Calculated properties

At the r2SCAN+rVV10 level, HgAg2GeTe3Se (space group Cm) (remark: without LO-TO splitting) shows a maximum zone-center phonon frequency (no LO-TO splitting) of 259 cm-1.

According to r2SCAN+U+rVV10, NpMnNaBr6 (space group P-31c) has a shortest Mn–Br bond length of 2.70 Å, a shortest Np–Br bond length of 2.89 Å and a shortest Na–Br bond length of 2.96 Å.

At the r2SCAN with HSE06 band edges level, a substitutional N impurity at the Se site (NSe) in kesterite ZnAg2SiSe4 (in the growth that favours it most) shows a defect formation energy with EF halfway between the VBM and CBM of 2.59 eV.

At the r2SCAN+rVV10 level, C17H12ClNO (space group P-1) shows a 24 component of the elastic stiffness tensor in Voigt notation of -0.3 GPa, a 25 component of the elastic stiffness tensor in Voigt notation of 0.7 GPa, a 26 component of the elastic stiffness tensor in Voigt notation of 3.1 GPa, a 34 component of the elastic stiffness tensor in Voigt notation of -0.7 GPa, a 35 component of the elastic stiffness tensor in Voigt notation of -1.0 GPa and a 36 component of the elastic stiffness tensor in Voigt notation of 0.1 GPa.

According to r2SCAN meta-GGA, CuLaON (space group P4/nmm) has a 5d orbital population per La atom (occupied states) of 1.3, a mean energy of the filled lanthanum 5d states measured from the Fermi level of -4.23 eV, a 4f orbital population per La atom (occupied states) of 0.2, a mean energy of the filled lanthanum 4f states measured from the Fermi level of -3.40 eV, a 3d orbital population per Cu atom (occupied states) of 9.4 and a mean energy of the filled copper 3d states measured from the Fermi level of -3.23 eV.

According to r2SCAN meta-GGA, CaZn2Si2 (space group I4/mmm) has a plasma energy of 4.04 eV, an rms electron group velocity at EF of 8.55 ×10⁵ m/s, a ρλ of 27.4 ×10⁻¹⁶ Ω m², a minimum unscreened plasma frequency of 3.44 eV, an ωp,max of 4.31 eV and a ρλ along the most favorable axis of 25.2 ×10⁻¹⁶ Ω m².

According to r2SCAN meta-GGA, Al7Ru4Mg (space group C2) has a net magnetic moment μ of 0.00 μB/atom.

At the r2SCAN+rVV10 level, amorphous 71.8HfO2·28.2Al2O3 (remark: a learned potential made the glass) shows a gravimetric density of 7.321 g cm⁻³, an elastic modulus of 157.344 GPa, a mean cation coordination number of 5.688, a bond length averaged over all bonds of 2.001 Å and a formation energy E_f of -3.524 eV per atom.